First-principles data

## ZrTa2Pd9 [I4/mmm]
DFT (r2SCAN) results
cell volume V (24 atoms): 371.8 Å³